1. SnIr$_2$O$_7$ in #20: r2SCAN+rVV10 volume of the unit cell (Z = 4) 437.6 Å³
2. PbGeTe3 in P-31m: vdW-DF3-opt2 volume of the unit cell (Z = 2) 323.3 Å³
3. InAl$_2$P$_3$ in #44: DFT (PBEsol) volume of the unit cell (Z = 2) 263.2 Å³
4. Zr$_5$Ta$_3$Rh in #44: hybrid DFT (HSE06) volume of the unit cell (18 atoms) 358.6 Å³
5. TiNb$_8$Ga$_8$Sb$_7$ in #99: r2SCAN+rVV10 volume of the unit cell 455.5 Å³, number of formula units Z 1, volume per atom 18.98 Å³
6. Sc$_2$AlN in #194: DFT (r2SCAN) volume of the unit cell 128.6 Å³, number of atoms in the cell 8
7. SrGeZnSb$_2$ in #36: PET-MAD-S 1.6 (machine-learned potential) volume of the unit cell (Z = 4) 548.6 Å³
8. Zn6SSe2Te3 in Aem2: Stillinger-Weber (force field) volume of the unit cell 1208 Å³, number of atoms in the cell 48